{"formula": "Sc8Ru6CoRh", "sg": "Cmmm", "xc": "DFT (PBEsol)", "unit cell volume (32 atoms) [Å³]": 504.3}
{"formula": "monoclinic ordered Ru2Si0.25Ge0.75", "sg": "No. 6", "xc": "BEEF-vdW", "cell volume V [Å³]": 167.6, "number of atoms in the cell": 12, "volume per atom [Å³]": 13.97}
{"formula": "monoclinic Ag5Cu3S4", "sg": "No. 12", "xc": "r²SCANh", "unit-cell volume [Å³]": 476.4, "number of formula units Z": 2}
{"formula": "monoclinic LiCa2Ga3", "sg": "No. 8", "xc": "r2SCAN meta-GGA", "conventional cell volume (12 atoms) [Å³]": 260.9, "volume per atom [Å³]": 21.74}
{"formula": "orthorhombic GaOF", "sg": "No. 62", "xc": "HSE06 hybrid DFT", "cell volume V (12 atoms) [Å³]": 137.0, "volume per atom [Å³]": 11.42}
{"formula": "Mn5Al", "sg": "Cmmm", "xc": "MACE-MPA-0 (machine-learned potential)", "unit-cell volume (Z = 2) [Å³]": 136.8}
{"formula": "GdIrIn", "sg": "P-62m", "xc": "r2SCAN meta-GGA", "cell volume (Z = 3) [Å³]": 194.0}
{"formula": "tetragonal KFe4N4", "sg": "No. 87", "xc": "r2SCAN meta-GGA", "volume of the conventional unit cell (18 atoms) [Å³]": 215.6}